Simulation summary

Task: estimate the HSE06 result for CdNi₂TeO₆ in R3, No. 146.
Answer: κ-weighted median phonon MFP (HSE06, BTE, 300 K) 51.1 nm and Γ_4ph/Γ_total of heat-carrying modes (300 K, BTE, HSE06) 5.3 %

Q: What does HSE06 give for spinel CoCr₂O₄?
A: The κ-weighted median phonon MFP (HSE06, BTE, 300 K) is 209.6 nm and the Γ_4ph/Γ_total of heat-carrying modes (300 K, BTE, HSE06) is 3.2 %.